DFT results

Ca$_3$Ir$_2$C in C2/c, monoclinic
functional: DFT-r2SCAN
formation energy per atom: -0.41 eV/atom